| Compound | Symmetry | System | Functional | Remark | Result |
|---|---|---|---|---|---|
| C2/c Lu2SiO5(10-1)/P-4m2 InGaSb2(001) [zincblende (100)] heterojunction | - | - | r²SCAN+rVV10 with HSE06 band edges | - | valence offset (film less substrate) -4.40 eV; conduction offset (film less substrate) 2.01 eV |
| hexagonal TaSi2 | - | - | r2SCAN | - | absorption of a small sphere in water (400 to 700 nm) 6.5 μm²/μm³; absorption of a small sphere in water (700 to 1350 nm) 3.4 μm²/μm³ |
| Sc5GeO5 | C2/m | - | r2SCAN | - | unscreened plasma energy of free electrons 2.54 eV; least unscreened plasma energy over polarisations 1.61 eV; lowest plasmon 1.27 eV; width of clear window above plasmon 0.03 eV; sunlight absorbed by an opaque piece 73 %; daylight through a 10 nm film 68 % |
| ErZn12(100) surface | I4/mmm | outermost layer a half layer of Zn, subsurface Zn and 4 Zn and, on the other side, outermost layer a half layer of Zn, subsurface ErZn4 | r2SCAN | - | mean surface energy 1.18 J/m²; mean tensile surface stress averaged over directions 1.4 N/m |
| KBeMnS3 | Cmcm | - | r²SCAN shifted to the HSE06 gap | - | refractive index at long wavelengths 2.39; electronic permittivity 5.70; refractive index at 589 nm 2.75; birefringence at long wavelengths 0.377; birefringence at 589 nm 0.876; onset of direct absorption at 1 per μm 2.17 eV |
| GeAs2 | Pbam | - | HSE06 | - | computed layer band gap 1.87 eV |
| HgCd4Te5 | R3m | (01-120) surface, ending in HgCd4Te5 over HgCd4Te5, from the bulk band edges | HSE06 | - | surface ionization energy 5.56 eV |
| Cd2Al2O5 | R3m | - | HSE06 | - | volume 11.7 Å³ per atom |
| Y2Mg3Ru2 | C2/m | - | r2SCAN | - | permittivity at 633 nm (ε1) -3.1; permittivity at 633 nm (ε2) 20 |
| WRuAl2 | I4/mmm | on the lattice of WRuNi2 | PBEsol+DMFT | - | largest lasting moment of a d shell in the paramagnet 0.079 μB; largest instantaneous moment of a d shell 1.461 μB; mass enhancement of the quasiparticles 1.065 |
| Ge_Si substitutional defect at the Si(110)-SiO2 interface, graded-interface model | - | 1.59×10¹⁴ per cm² | HSE06 | an idealized interface; this method failed its lab check | segregation energy (from the interior of Si) -0.11 eV; potential step from the dopant (rise of SiO2's bands against Si's) -0.03 eV |
| Nb4Mn5Al | P4/mmm | - | r2SCAN | - | magnetisation 0.47 T; spin polarisation at Fermi level 22 % |
| AuAlTe | C2/m | - | r²SCAN with spin–orbit coupling | The undoped crystal's own electrons and holes change the coefficient by 10 μV/K or more up to 10²⁰ per cm³ at 300 K, up to 10²⁰ at 600 K and up to 10²⁰ at 900 K, and the second set's often at heavier doping and lower temperature too. Those values, of which some even have their sign reversed, hang on the overlap, and on giving electrons and holes the same relaxation time. r2SCAN can close a real gap. HSE06 gives these bands no gap | undoped Seebeck coefficient (300 K) -8 μV/K; undoped Seebeck coefficient (600 K) -13 μV/K; undoped Seebeck coefficient (900 K) -13 μV/K |
| Ba3(AsO4)2 | R-3m | - | HSE06, of the electrons alone, at long wavelengths | - | birefringence 0.017; refractive index 1.777 |
| Ba3Sn2 | P43212 | As(Sn) | r²SCAN with HSE06 band edges | further charges may be stable | transition level above valence band (+1/-1) 0.71 eV; transition level below conduction band (+1/-1) 0.04 eV |
| Sc5Ge2As | I4/mcm | - | r2SCAN | - | quadrupole coupling size (As) 14.1 MHz; highest NQR line (As) 7.07 MHz |
| Sn0.378Zn0.622S | F-43m | randomly mixed alloy | r2SCAN | The cell didn't keep the structure that is given, since its atoms moved up to 2.1 Å from their sites, the atoms of one kind of site moved 0.29 Å together and it was strained by 4%, so its values are those of a distorted form | mixing energy -7.4 meV/atom; interaction parameter -0.063 eV per shared site; density 4.28 g/cm³; volume above Vegard's law -6.3 % |
| CdZnO2 | Pna21 | - | r2SCAN | signs depend on the cell's orientation | piezoelectric strain coefficient (d15) -21.5 pC/N; piezoelectric strain coefficient (d24) -18.7 pC/N; piezoelectric strain coefficient (d31) -9.4 pC/N; piezoelectric strain coefficient (d32) -12.9 pC/N; piezoelectric strain coefficient (d33) 23.8 pC/N |
| YbPd | Pnma | - | r2SCAN | - | states at the Fermi level 2.11 per eV per atom |
| Ag5SnSe6 | C2/m | - | r2SCAN | - | states at the Fermi level per eV per atom of its element (Ag 4d) 0.22; states at the Fermi level per eV per atom of its element (Sn 5s) 0.046; states at the Fermi level per eV per atom of its element (Sn 5p) 0.068; states at the Fermi level per eV per atom of its element (Se 4p) 0.62 |
| Na2CaMgSb2 | Pmc21 | - | r²SCAN+rVV10 shifted to the HSE06 gap | - | refractive index at long wavelengths 2.95; electronic permittivity 8.70; refractive index at 589 nm 3.66; birefringence at long wavelengths 0.044; birefringence at 589 nm 0.146; onset of direct absorption at 1 per μm 1.78 eV |
| inverse trirutile V2WO6 | - | - | r2SCAN | - | bulk modulus 223 GPa |
| non-crystalline aluminum potassium silicon strontium oxide (Al0.46K0.25Si0.16Sr0.13O1.265) | - | - | r²SCAN+rVV10 | a learned potential made the glass | mean Born charge (Al) 2.46 e; mean Born charge (K) 1.17 e; mean Born charge (O) -1.74 e; mean Born charge (Si) 2.95 e; mean Born charge (Sr) 2.35 e |
| Ge3SeS2 | P21/m | N(Se) | HSE06 | - | transition level above valence band (0/-1) 0.02 eV; transition level below conduction band (0/-1) 0.88 eV |